First-principles data

crystal & theory & remark & result \\
\hline
cubic SrCl$_2$(111)/cubic PbS(111) & r2SCAN+rVV10 & - & W$_{sep}$ 0.18 J/m^2; closest atomic contact across the interface 3.44 Å; interfacial dipole 0.21 eV \\
cubic Al(100)/cubic TbZn(100) & r2SCAN+rVV10 & - & W$_{sep}$ 2.44 J/m^2; closest atomic contact across the interface 2.87 Å; Φ(film) − Φ(substrate) 1.12 eV \\
hexagonal ScB$_2$(10-11)/orthorhombic NiB(010) & r2SCAN+rVV10 & - & W$_{sep}$ 3.43 J/m^2; closest atomic contact across the interface 1.79 Å; Φ(film) − Φ(substrate) -1.37 eV \\
cubic ScPdSb(110)/cubic SrTiO$_3$(110) & r2SCAN+rVV10 & - & W$_{sep}$ 1.66 J/m^2; closest atomic contact across the interface 1.98 Å; interfacial dipole 0.281 eV \\
P4/nmm HfSiS(001) on P-3m1 MgCl2(0001) & r2SCAN+rVV10 & this method failed a lab check: work of separation & W$_{sep}$ 0.213 J/m^2 \\
orthorhombic HfTe$_5$(010)/orthorhombic IrGe(101) & r2SCAN+rVV10 & - & W$_{sep}$ 0.924 J/m^2; closest atomic contact across the interface 2.57 Å; Φ(film) − Φ(substrate) -0.159 eV \\
Pna21 ZnGeN2(010) on Fm-3m HfO2(110) & r2SCAN+rVV10 & - & W$_{sep}$ 1.78 J/m^2; closest atomic contact across the interface 1.73 Å; interfacial dipole 1.92 eV \\
R-3m Bi2Te3(0001) on R-3m SnSb2Te4(0001) & r2SCAN+rVV10 & - & W$_{sep}$ 0.32 J/m^2; closest atomic contact across the interface 3.89 Å \\
tetragonal Bi$_2$OS$_2$(001)/rhombohedral Ba$_3$Nb$_2$O$_8$(01-12) & r2SCAN+rVV10 & - & W$_{sep}$ 0.45 J/m^2; closest atomic contact across the interface 2.54 Å; interfacial dipole 0.93 eV \\
film of Au(001) on La$_2$O$_3$(0001) & r2SCAN+rVV10 & this method failed a lab check: a work of adhesion's change between two substrates & W$_{sep}$ 0.84 J/m^2; work of adhesion (limited to the metal's work of cohesion) 0.84 J/m^2; Young contact angle θ$_Y$ 113 degrees \\
P4/nmm PrSF(001) on P63/mmc WS2(0001) & r2SCAN+rVV10 & - & W$_{sep}$ 0.292 J/m^2; closest atomic contact across the interface 3.45 Å; interfacial dipole -0.0967 eV \\
tetragonal Hf$_3$Ge$_2$(111)/tetragonal NbAs(101) & r2SCAN+rVV10 & - & W$_{sep}$ 3.48 J/m^2; closest atomic contact across the interface 2.51 Å; Φ(film) − Φ(substrate) -0.518 eV \\
cubic CrN(100)/monoclinic CaGa$_4$O$_7$(100) & r2SCAN+rVV10 & - & W$_{sep}$ 2.27 J/m^2; closest atomic contact across the interface 1.97 Å; interfacial dipole -1.34 eV \\
TiSi$_2$(010) (Cmcm)/cubic NiMnSb(111) & r2SCAN+rVV10 & - & W$_{sep}$ 3.33 J/m^2; closest atomic contact across the interface 2.32 Å; Φ(film) − Φ(substrate) -0.148 eV \\
Ru(0001) on Li3PO4(010) (lithiophosphate structure) & r2SCAN+rVV10 & this method failed a lab check: a work of adhesion's change between two substrates & W$_{sep}$ 0.830 J/m^2; work of adhesion (limited to the metal's work of cohesion) 0.827 J/m^2; Young contact angle θ$_Y$ 138 degrees \\
rhombohedral NaNO$_3$(10-11)/hexagonal ZnO(11-20) & r2SCAN+rVV10 & - & W$_{sep}$ 0.536 J/m^2; closest atomic contact across the interface 2.03 Å; interfacial dipole -1.02 eV \\
hexagonal NbN(10-10)/tetragonal NbAs(103) & r2SCAN+rVV10 & - & W$_{sep}$ 1.15 J/m^2; closest atomic contact across the interface 1.93 Å; Φ(film) − Φ(substrate) 0.689 eV \\
cubic Au(111)/cubic ScNi$_2$(111) & r2SCAN+rVV10 & - & W$_{sep}$ 3.37 J/m^2; closest atomic contact across the interface 2.67 Å; Φ(film) − Φ(substrate) 0.65 eV \\
Fm-3m TiC(100) on Fm-3m NiO(100) & r2SCAN+rVV10 & this method failed a lab check: work of separation & W$_{sep}$ 3.12 J/m^2 \\
rhombohedral PdCoO$_2$(0001)/monoclinic V$_2$O$_5$(001) & r2SCAN+rVV10 & this method failed a lab check: work of separation & W$_{sep}$ 1.44 J/m^2 \\
P63/mmc Ti2AlN(0001) on P-3m1 Er2O2Se(0001) & r2SCAN+rVV10 & this method failed a lab check: work of separation & W$_{sep}$ 2.36 J/m^2 \\
Pnma Ca2GeO4(100) on P42/mbc PdSe(110) & r2SCAN+rVV10 & - & W$_{sep}$ 0.25 J/m^2 \\
tetragonal Ta$_2$Se(001)/cubic ZnSe(110) & r2SCAN+rVV10 & this method failed a lab check: work of separation & W$_{sep}$ 0.286 J/m^2 \\
cubic BP(110)/orthorhombic Rb$_2$S$_5$(001) & r2SCAN+rVV10 & - & W$_{sep}$ 0.46 J/m^2; closest atomic contact across the interface 1.97 Å; interfacial dipole 1.56 eV \\
hexagonal Ta$_5$N$_6$(0001)/cubic YRh$_2$(111) & r2SCAN+rVV10 & - & W$_{sep}$ 4.67 J/m^2; closest atomic contact across the interface 2.26 Å; Φ(film) − Φ(substrate) 0.56 eV \\
orthorhombic SiSe$_2$(110)/orthorhombic CsPbBr$_3$(010) & r2SCAN+rVV10 & - & W$_{sep}$ 0.232 J/m^2; closest atomic contact across the interface 3.45 Å; interfacial dipole -0.395 eV \\
hexagonal Pt$_2$Ge(11-21)/hexagonal Pd$_2$Ge(11-21) & r2SCAN+rVV10 & - & W$_{sep}$ 2.98 J/m^2; closest atomic contact across the interface 2.40 Å; Φ(film) − Φ(substrate) 0.32 eV \\
P42/nmc HfO2(001) on P63/mmc BN(0001) & r2SCAN+rVV10 & - & W$_{sep}$ 0.33 J/m^2; closest atomic contact across the interface 2.92 Å; interfacial dipole 0.14 eV \\
monoclinic Bi$_2$O$_3$(10-1)/tetragonal Ga$_2$AsP(001) [zincblende (100)] & r2SCAN+rVV10 & - & W$_{sep}$ 0.92 J/m^2; closest atomic contact across the interface 1.82 Å; interfacial dipole -1.31 eV \\
hexagonal WN(0001)/rhombohedral RbNdO$_2$(0001) & r2SCAN+rVV10 & this method failed a lab check: work of separation & W$_{sep}$ 1.01 J/m^2 \\
cubic YMg(100)/orthorhombic SrBi$_2$Ta$_2$O$_9$(100) & r2SCAN+rVV10 & this method failed a lab check: work of separation & W$_{sep}$ 5.23 J/m^2 \\
rhombohedral LiRhO$_2$(0001)/tetragonal CaZnF$_4$(101) & r2SCAN+rVV10 & - & W$_{sep}$ 1.53 J/m^2; closest atomic contact across the interface 1.85 Å; interfacial dipole -0.128 eV \\